DFT results

We ran GGA-PBEsol on GaCo6Sc8Ge (space group I4/mmm) and found that its ΔEf is -0.4 eV per atom.
We ran r2SCAN+rVV10 on Sn3SbTe4 (space group I4/mmm) and found that its ΔEf is -0.2 eV per atom.
We ran r²SCAN on lithium gallium ditelluride (space group I4/mcm) and found that its ΔEf is -0.6 eV per atom.
When Re2IrRhCu2S8 (space group I-42m) is calculated with HSE, the ΔEf is -0.6 eV per atom.
When Hf2Au3Cu (space group P4mm) is calculated with r²SCAN, the ΔEf is -0.5 eV per atom.
We ran r²SCAN on rock salt magnesium selenide (space group Fm-3m) and found that its ΔEf is -1.5 eV per atom. Measurements on it find a formation enthalpy of -272 kJ/mol (NaCl type (B1), 298 K).
When Cu3PtY2Ge4 (space group P-4m2) is calculated with r²SCAN, the ΔEf is -0.6 eV per atom.
When In4Bi5AgAu6 (space group Fmmm) is calculated with r²SCAN (remark: doubtful: it includes the strain energy of another functional's geometry), the ΔEf is 0.1 eV per atom.
We ran optB86b-vdW on Ni2Ca3Sr2 (space group C2/m) (remark: doubtful: it includes the strain energy of another functional's geometry) and found that its ΔEf is -0.1 eV per atom.
We ran MACE-MPA-0 (machine-learned potential) on cesium tetrabromopalladate (space group I4/mmm) and found that its ΔEf is -1.4 eV per atom.
We ran GGA-PBEsol on YLaC4 (space group P4/mmm) (1 + 1 superlattice) and found that its ΔEf is -0.1 eV per atom.
When Ga2Al2N2PAs (space group Cm) is calculated with HSE (remark: doubtful: it includes the strain energy of another functional's geometry), the ΔEf is -0.5 eV per atom.